Measurements on K3AlF6 (I41/a) find a formation enthalpy of -3326.3 kJ/mol (298 K). At the PET-MAD-S 1.6+D3(BJ) (machine-learned potential) level, potassium hexafluoroaluminate (K3AlF6) (Fm-3m, cubic) (started as Fm-3m) shows a formation energy from the elements of -3.48 eV per atom.

According to r2SCAN, GaPdHf (P-62c, hexagonal) has a Drude plasma frequency of 1.83 eV, a root-mean-square Fermi velocity of 2.52 ×10⁵ m/s, a ρ0 × λ of 40.7 ×10⁻¹⁶ Ω m², a smallest principal plasma frequency of 0.99 eV, a maximum plasma frequency of 2.85 eV and a resistivity × MFP along the best axis of 18.3 ×10⁻¹⁶ Ω m².

At the r2SCAN+rVV10 level, C4H4N4O2Zn (P21/c, monoclinic) shows a stiffness coefficient c11 of 25.5 GPa, a stiffness coefficient c12 of 18.3 GPa, a stiffness coefficient c13 of 10.2 GPa, a stiffness coefficient c22 of 53.0 GPa, a stiffness coefficient c23 of 12.0 GPa and a stiffness coefficient c33 of 27.0 GPa.

At the r2SCAN level, AgFe4Zr5 (P4/mmm, tetragonal) shows a nearest-neighbour Zr–Fe distance of 2.73 angstrom and a nearest-neighbour Zr–Ag distance of 3.04 angstrom.

According to r2SCAN, Sn3ZnIr4Y2 (P-4m2, tetragonal) has a Fermi-level density of states of 0.54 per eV per atom.

According to HISS, Ag2RbFrTe2 (P-3m1, trigonal) (at 4.5 GPa) has a lowest ω_opt(Γ) (< 0 if imaginary) of 49.73 cm^-1.

At the r2SCAN level, a (001)-oriented surface of yttrium indium oxide (YInO3) (Pnma, orthorhombic) (terminated by 2 O over O, from the bulk band edges) shows a valence band maximum below the vacuum level of 6.14 eV.

At the r2SCAN+rVV10 level, a-(In2O3)0.299(Ga2O3)0.276(SnO2)0.425 (remark: a learned potential made the glass; this method failed its lab check; its conductivities tend to be low) shows a κAF at 100 K of 0.448 W/(m K), a κAF at 150 K of 0.593 W/(m K), a κAF at 200 K of 0.692 W/(m K), a κAF at 250 K of 0.761 W/(m K), a κAF at 400 K of 0.869 W/(m K) and a κAF at 500 K of 0.901 W/(m K).

At the r2SCAN with HSE06 band edges level, an erbium atom occupying an indium lattice site in indium titanate (In2TiO5) (Pnma, orthorhombic) (site 4c at 0.1 0.25 0.08, in the growth that favours it most) (remark: further charges may be stable) shows a midgap formation energy of 0.20 eV.

According to r2SCAN+rVV10, Fr3RbTe2 (P-4m2) has an EFG tensor eigenvalue Vzz for Rb of 0.50 ×10²¹ V/m², a Rb-site field-gradient asymmetry parameter of 0.00, a magnitude of CQ(Rb) of 1.60 MHz, a highest Rb NQR frequency of 0.801 MHz, an EFG tensor eigenvalue Vzz for Te of 3.28 ×10²¹ V/m² and a Te-site field-gradient asymmetry parameter of 0.98.

According to r2SCAN+rVV10, Fm-3m Ar(110) on Fm-3m Mg2Ge(110) has a W_sep of 0.05 J m⁻², a smallest cross-interface atomic separation of 4.00 angstrom and an interface dipole potential step ΔV of -0.21 eV.

At the r2SCAN level, interstitial arsenic diffusion in orthorhombic yttrium fluoride (charge state -1) shows a migration barrier for 3D diffusion of 1.05 eV.

At the r2SCAN+rVV10 level, cesium tetrachlorozincate (Cs2ZnCl4) (Pnma, orthorhombic) shows an electron effective mass m* of 0.44 m₀.

At the r2SCAN level, a (101)-oriented surface of olivine-type YNaGeO4 (terminated by half a layer of Na over 3 O) shows a surface energy σ of 1.06 J m⁻².

According to r2SCAN, a (-311)-oriented surface of Hf15PbO32 (P1, triclinic) has a surface energy σ of 1.26 J m⁻².

At the r2SCAN level, GaIn2Au3 (Cmcm, orthorhombic) shows a formation energy from the elements of -0.25 eV per atom.

At the HSE06 + SOC level, Ag2GeTeS2 (Imm2) shows a σ/τ (undoped, 600 K) of 0.00031 ×10¹⁸ per Ω m s and a σ/τ (undoped, 900 K) of 0.015 ×10¹⁸ per Ω m s.

At the r2SCAN+rVV10 level, Bi4Pt4Ba3 (Immm, orthorhombic) shows a computed band gap with SOC of 0.00 eV.

At the PBEsol level, BiCa4S2I (I4/mmm, tetragonal) shows a lowest ω_opt(Γ) (< 0 if imaginary) of 18.68 cm^-1.

At the RPA+ on HSE06's orbitals level, N migration by the interstitial mechanism in GaAs (zinc-blende, charge 0, unpaired electrons: 1) (remark: The program warned of gap_may_close and lost_moment) shows an activation energy for 3D migration of 1.23 eV.

At the r2SCAN with HSE06 band edges level, a WSi2 contact to Si(111), with H segregated at the interface (remark: this method failed its lab check) shows an n-type SBH of 0.54 eV and a p-type SBH of 0.58 eV.

According to r2SCAN+rVV10, Pd3CeCs2S6 (Fmmm, orthorhombic) has an average Bader volume per Cs atom of 36.6 Å³, an average Bader volume per Ce atom of 18.2 Å³, an average Bader volume per Pd atom of 19.8 Å³ and an average Bader volume per S atom of 27.2 Å³.

At the r2SCAN level, CuMn4Ge (P4/mmm, tetragonal) shows a volume per atom of 14.1 A^3/atom.

At the r2SCAN level, a (0001)-oriented surface of Al2Pt3Sr (P6/mmm, hexagonal) (terminated by half a layer of SrAl2 over 3 Pt) shows a WF of 3.47 eV.

According to r2SCAN, GaZr3C2 (P63/mmc, hexagonal) has an average Bader volume per Zr atom of 13.1 Å³, an average Bader volume per Ga atom of 25.5 Å³ and an average Bader volume per C atom of 14.7 Å³.

According to r2SCAN, SnGaRhRu (F-43m, cubic) has a Drude plasma frequency of 4.33 eV, a root-mean-square Fermi velocity of 5.61 ×10⁵ m/s and a ρ0 × λ of 18.5 ×10⁻¹⁶ Ω m².

According to r2SCAN+rVV10, Ba2ZnBi2(110) (Ibam)/La2O3(0001) (P-3m1) has a W_sep of 0.55 J m⁻², a smallest cross-interface atomic separation of 2.53 angstrom and an interface dipole potential step ΔV of -0.48 eV.

At the r2SCAN level, Pd13Fe3 (Amm2, orthorhombic) shows a Fermi-level density of states of 0.61 per eV per atom.

According to r2SCAN, In4CoMg (I4/mcm, tetragonal) has a magnetic moment of 0.00 μB/atom.

According to HSE06 + SOC, negative charge carriers (e⁻) in MgCaBaSbP (Cmc21, orthorhombic) has a Seebeck coefficient at 900 K and a carrier concentration of 1e+18 cm⁻³ of -545 μV K⁻¹, a Seebeck coefficient at 900 K and a carrier concentration of 1e+19 cm⁻³ of -350 μV K⁻¹, a Seebeck coefficient at 900 K and a carrier concentration of 1e+20 cm⁻³ of -169 μV K⁻¹ and a Seebeck coefficient at 900 K and a carrier concentration of 1e+21 cm⁻³ of -59 μV K⁻¹.

According to r2SCAN+rVV10, CaS(100) (Fm-3m)/ZnSe(100) (F-43m) has a W_sep of 0.808 J m⁻², a smallest cross-interface atomic separation of 2.38 angstrom and an interface dipole potential step ΔV of -1.22 eV.

According to r2SCAN+rVV10, Ti3MnS8 (R-3m, rhombohedral) has a Fermi-level density of states of 0.020 per eV per atom.